- HfZrFe4 (space group P-3m1): DFT-PBEsol unit-cell volume 163.8 Å³, number of atoms in the cell 12
- Ag5 Br1 I4 (space group I4/mmm): PBEsol+D3(BJ) unit cell volume 506.8 Å³, number of formula units Z 2, volume per atom 25.34 Å³
- NaCl-type magnesium selenide: DFT-PBE cell volume (Z = 4) 166.7 Å³
- Ta4Nb2W3 intermetallic (space group I4/mmm): DFT-r2SCAN unit-cell volume 309.2 Å³, number of formula units Z 2
- K3Cu2V3F22 (potassium copper vanadium fluoride) (space group P-1): r2SCAN+U+rVV10 cell volume (30 atoms) 402.3 Å³
- Ru7Co (space group Fm-3m): MACE-MPA-0 (machine-learned potential) volume of the conventional unit cell (32 atoms) 436.1 Å³
- B2 F7 Na1 (space group Pc): DFT-r2SCAN cell volume V 277.8 Å³, number of atoms in the cell 20, volume per atom 13.89 Å³
- In2TeS (space group Pmn21): PET-OMAD-S (machine-learned potential) unit cell volume 219.7 Å³, number of formula units Z 2
- HfAuCuZn (space group F-43m): DFT-PBEsol volume of the conventional unit cell 251.2 Å³, number of atoms in the cell 16
- Al8CoPtNi2 intermetallic (space group C2/m): r2SCAN-L volume of the conventional unit cell (Z = 2) 324.2 Å³
- Al2 As1 P1 (space group P2_1/m): r2SCAN+D4 conventional cell volume 177.9 Å³, number of atoms in the cell 8
- BaZn3SnN4 (barium zinc tin nitride) (space group Cm): DFT-r2SCAN unit-cell volume 253.8 Å³, number of formula units Z 2
- Sn (space group P63/mmc): DFT (LDA) conventional cell volume 274.4 Å³, number of atoms in the cell 8
- WGe (tungsten germanide) (space group P2_13): DFT-r2SCAN cell volume (8 atoms) 122.8 Å³
- zinc-blende boron nitride: DFT-PBE unit-cell volume 47.60 Å³, number of formula units Z 4
- zinc-blende aluminium nitride: revPBE+D3(BJ) volume of the unit cell (Z = 4) 81.39 Å³
- zinc-blende gallium(III) antimonide (space group F-43m): AM05 volume of the unit cell 230.1 Å³, number of formula units Z 4
- SrAgLiSi2 (strontium silver lithium silicide) (space group I-4m2): DFT (LDA) cell volume V (10 atoms) 188.4 Å³, volume per atom 18.84 Å³
- BeZn5S6 (beryllium zinc sulfide) (space group P3m1): DFT-r2SCAN cell volume 225.0 Å³, number of atoms in the cell 12, volume per atom 18.75 Å³
- La1 O6 Sb1 Te1 (space group P6_322): DFT-r2SCAN unit-cell volume 272.5 Å³, number of formula units Z 2
- TaTi2PdSi4 (tantalum titanium palladium silicide) (space group Pmmm): DFT-PBEsol cell volume 115.4 Å³, number of formula units Z 1
- NiCu2Zn (space group Fm-3m): LAK unit cell volume 196.4 Å³, number of atoms in the cell 16, volume per atom 12.27 Å³
- As2 B1 Ga1 (space group Pmn2_1): DFT-PBE conventional cell volume 147.5 Å³, number of atoms in the cell 8
- As1 F8 Mg1 O2 V1 (space group Cm): rVV10 unit cell volume 372.4 Å³, number of formula units Z 2